Computed values

Nb3VMo2Si2 in Pmm2 | PET-OMat-S (machine-learned potential) | unit cell volume (Z = 1): 124.2 Å³
Ag<sub>6</sub>Ca<sub>2</sub>Pd in C2/m | r²SCAN | volume of the unit cell (18 atoms): 361.8 Å³